CoPt [R-3m, #166]
functional: PET-OMat-S (machine-learned potential)
remark: without LO-TO splitting
highest phonon wavenumber at q = 0 (without LO–TO splitting): 271 cm-1